First-principles data

[DFT (r2SCAN)] Ta5Ni2Ge3 in C2/m: volume of the conventional unit cell (40 atoms) = 621.2 Å³